| formula | space group | theory | result |
|---|---|---|---|
| hexagonal In3Te | P6_3/mmc | r2SCAN+rVV10 | EFG tensor eigenvalue Vzz for In -3.96 ×10²¹ V/m²; In-site field-gradient asymmetry parameter 0.17; modulus of the indium nuclear quadrupole coupling e²Qq/h 73.9 MHz; highest In NQR frequency 12.3 MHz; EFG tensor eigenvalue Vzz for Te -4.96 ×10²¹ V/m²; Te-site field-gradient asymmetry parameter 0.00 |
| orthorhombic In2AlAs3 | C222_1 | r²SCAN | hole eff. mass (directional harmonic avg.) 0.144 m₀ |